MoGeSi (No. 63) | r²SCAN | cell volume 170.4 Å³ | number of atoms in the cell 12